AsO2 (arsenic dioxide) [No. 62] by r²SCAN+rVV10 -> unit cell volume (24 atoms) 321.4 Å³, volume per atom 13.39 Å³